{"compound": "PuNp₂Rb₃Se₆", "space_group": "C2/m, No. 12", "system": "237Np nuclear gamma resonance (NGR) spectrum", "method": "r2SCAN+rVV10", "isomer shift against NpAl2 (Np) [mm/s]": 24}
{"compound": "NpCsSe₂F", "space_group": "P2₁/m, No. 11", "system": "237Np nuclear gamma resonance (NGR) spectrum", "method": "r2SCAN+rVV10", "isomer shift against NpAl2 (Np) [mm/s]": -3}
{"compound": "K4LaNp3S8", "space_group": "R-3m", "system": "237Np Mössbauer spectrum", "method": "r2SCAN+rVV10", "isomer shift against NpAl2 (Np) [mm/s]": 22}
{"compound": "Np₃ScK₄Se₈", "space_group": "R3̄m, No. 166", "system": "237Np nuclear gamma resonance (NGR) spectrum", "method": "r2SCAN+rVV10", "isomer shift against NpAl2 (Np) [mm/s]": 23}